Calculated properties

When CuCr2O7 (copper dichromate) (P-1, No. 2) is calculated with r²SCAN+U (remark: the magnetic order is undecided), the largest atomic moment is 0.66 μB, the magnetisation is 0.08 T and the lead of parallel spins over the best other order is 0.0 meV per magnetic atom. When cobalt platinum nickel silicide (Co2PtNiSi4) (Pm, No. 6) (ε_biax = +2% in the (010) plane, all other strains zero) is calculated with GFN1-xTB (tight binding) (remark: doubtful: it relaxed to a cell whose proportions differ from the given one's by over 8%), the energy relative to the unstrained cell is 10.88 meV/atom and the mean in-plane stress, positive in tension is 6.031 GPa. Measurements on unstrained AlN (wurtzite, P63mc) find a band gap of 6.2 eV (298 K). When AlN (aluminum nitride) ((0001) biaxial strain, ε = +1%) is calculated with HSE, the calculated smallest direct gap is 5.269 eV. When silver sulfide (AgS) (P-6m2, No. 187) is calculated with r²SCAN, the energy of formation is -0.1 eV per atom. When ruthenium cobalt silicide (RuCoSi) (F-43m, No. 216) is calculated with vdW-DF-cx, the density of states within about 0.2 eV of the Fermi level is 0.978 states/eV per atom, the mean Fermi velocity is 2.257 10⁵ m/s, the spin polarisation near the Fermi level is -0.19 % and the largest spin moment on one atom is 0.853 μB. We ran GGA-PBE on delafossite CuRhO2 (R-3m) and found that its density is 6.84 g/cm³, its energy above competing phases is -19 meV/atom and its cohesive energy is 4.49 eV/atom. We ran r²SCAN+rVV10 on thallium vanadium fluoride (TlVF3) (P6_3/mmc, No. 194) and found that its density is 6.64 g/cm³, its energy above competing phases is 108 meV/atom and its cohesive energy is 4.55 eV/atom. When WS2, doped with 10^20.7 cm⁻³ Nb, grown at 1100 °C with anion share 0.35 and 10^0 bar of hydrogen is calculated with VASP (PBEsol with hybrid band edges) (remark: hydrogen from H2 or its compound with the anion, whichever gives it the lower chemical potential), the log10 of the holes per cm³ is 20.70, the acceptor level is 0.186 eV, the log10 of the solubility per cm³ is 20.36 and the supersaturation is 0.341 eV. We ran GGA-PBEsol on B2 RuSc (Pm-3m, No. 221) ((001) biaxial strain, ε = +0.5%) and found that its resistivity times mean free path, ρλ (in the basal plane) is 6.414 10⁻¹⁶ Ω m², its resistivity times mean free path, ρλ (along c) is 6.300 10⁻¹⁶ Ω m², its energy relative to the unstrained cell is 0.662 meV/atom and its mean in-plane stress, positive in tension is 1.356 GPa. When HfGeO4 (hafnium germanate) (I4_1/amd, No. 141) is calculated with GGA-PBE, the density is 7.30 g/cm³, the energy above competing phases is 2 meV/atom and the cohesive energy is 6.31 eV/atom. We ran r²SCAN+U on pyroxene Ge2MnO6Sr and found that its volume is 13 Å³ per atom. We ran LDA on BSb (F-43m) and found that its volume is 17 Å³ per atom. We ran r²SCAN+rVV10 on europium chloride (EuCl9) (P1, No. 1) and found that its density is 2.83 g/cm³, its energy above competing phases is 65 meV/atom, its cohesive energy is 2.44 eV/atom and its states at Fermi level is 0.40 per eV per atom. We ran vdW-DF-cx on a neutral Ge vacancy in GeSi2N4 (P21/m) (28-atom cell) (remark: doubtful: the moment doesn't fit the electron count, so bands are partly filled on this k-mesh) and found that its calculated widest gap near the Fermi level is 2.838 eV and its calculated gap between filled and empty levels is 0.000 eV. We ran PBE+D3(BJ) on a two-dimensional crystal of Bi2S3 (bismuth sulfide) (180°-twisted bilayer, S-on-S stacking) and found that its binding energy of the two layers is 0.194 J/m². When intermetallic Zr3Al (Pm-3m, No. 221) (P = 8 GPa) is calculated with PBE+SOC, the density of states within about 0.2 eV of the Fermi level is 0.668 states/eV per atom and the mean Fermi velocity is 3.730 10⁵ m/s. When tantalum molybdenum oxide (Ta2Mo2O11) (R-3m, No. 166) is calculated with r²SCAN+rVV10, averaged at 300 K, the mean hole mass is 3.42 mₑ. When orthorhombic perovskite potassium calcium fluoride is calculated with GGA-PBE, the volume is 17 Å³ per atom. When CaCl3Cs2I (Cmcm, No. 63) is calculated with r²SCAN+rVV10, the net moment is 0.0 μB per atom. When Al3NO3 (Imm2, No. 44) is calculated with r²SCAN+D4, the calculated least direct gap is 4.02 eV. As measured, LaAs (Fm-3m) has a formation enthalpy of -73 kcal/mol (NaCl structure). We ran r²SCAN on rock-salt lanthanum arsenide and found that its energy of formation is -1.8 eV per atom. In the lab, PbF2 (fluorite, Fm-3m) shows an electronic permittivity of 2.9 (approximate value). When α-lead fluoride (Pnma, No. 62) is calculated with HSE, the electronic permittivity is 3.17, the lowest optical vibration is 24 cm⁻¹ and the top vibration frequency is 371 cm⁻¹. We ran r²SCAN on intermetallic Li2RhPb (F-43m, No. 216) and found that its density is 8.33 g/cm³, its energy above competing phases is -10 meV/atom, its cohesive energy is 3.19 eV/atom and its states at Fermi level is 0.46 per eV per atom. We ran PBEsol+DMFT at 600 K, paramagnetic on manganese metagermanate ilmenite (double counting: following, kelvin: 600) and found that its gap of the paramagnet by DMFT is 3.8 eV, its paramagnet's largest lasting local moment along one axis by DMFT is 4.9 μB and its largest instantaneous local moment along one axis by DMFT is 4.87 μB.